Computed values

- TaW₆Ru [No. 123]: PBEsol+DMFT electronic heat capacity coefficient 13.352 mJ/(mol K²)
- CaMg3Ge2 [C2/m]: r2SCAN E_hull 122 meV/atom, cohesive energy of the solid 2.88 eV/atom, total density of states (TDOS) at E_F 0.26 per eV per atom, γ_band 3.72 mJ/(mol K²), calculated density 3.19 g cm⁻³
- ScWN₃ [No. 161]: r2SCAN, harmonic r2SCAN first phonon gap ω_top/ω_bottom (no gap = 1) 1.03, r2SCAN-calculated energy of zero-point motion 73.3 meV/atom, entropy of lattice vibrations at 298 K at the r2SCAN level 90.0 J/(mol K)
- GdY₂PtAu₂In₃ [No. 38]: r2SCAN E_hull 0.0 meV/atom, cohesive energy of the solid 4.50 eV/atom, total density of states (TDOS) at E_F 0.41 per eV per atom, γ_band 8.73 mJ/(mol K²), calculated density 10.38 g cm⁻³, formation energy with SOC -0.964 eV/atom
- Sc₂Zn₃Sn [No. 69]: r2SCAN E_hull 12 meV/atom, cohesive energy of the solid 3.08 eV/atom, total density of states (TDOS) at E_F 0.53 per eV per atom, γ_band 7.44 mJ/(mol K²), calculated density 6.05 g cm⁻³, formation energy with SOC -0.461 eV/atom
- V₅Si₃ [No. 140]: r2SCAN E_hull 35 meV/atom, cohesive energy of the solid 5.26 eV/atom, total density of states (TDOS) at E_F 0.51 per eV per atom, γ_band 9.68 mJ/(mol K²), calculated density 5.41 g cm⁻³ [experimental value: density 5.36 g/cm³ (tetragonal)]
- CaNiN [No. 123], +1.6% [001] uniaxial strain: PBEsol+DMFT electronic heat capacity coefficient 6.078 mJ/(mol K²)
- amorphous Zn74Mg15Ge11 oxide: r2SCAN+rVV10 (remark: a learned potential made the glass) vibrational entropy S_vib at 300 K 2.63 k_B per atom, zero-point energy (ZPE) 62.9 meV/atom
- CoCu₄In [No. 216]: PBEsol+DMFT (remark: not the ground state) electronic heat capacity coefficient 32.088 mJ/(mol K²)
- LiSc₃Ru₂ [No. 123]: r2SCAN E_hull 18 meV/atom, cohesive energy of the solid 4.83 eV/atom, total density of states (TDOS) at E_F 0.48 per eV per atom, γ_band 6.78 mJ/(mol K²), calculated density 5.07 g cm⁻³
- NiPdSe₄ [No. 10]: r2SCAN+rVV10 E_hull 12 meV/atom, cohesive energy of the solid 3.68 eV/atom, total density of states (TDOS) at E_F 0.43 per eV per atom, γ_band 6.06 mJ/(mol K²), calculated density 7.02 g cm⁻³
- MgPt₇Sb₂P₂ [No. 139]: r2SCAN E_hull 7 meV/atom, cohesive energy of the solid 5.05 eV/atom, total density of states (TDOS) at E_F 0.45 per eV per atom, γ_band 12.7 mJ/(mol K²), calculated density 12.85 g cm⁻³, formation energy with SOC -0.578 eV/atom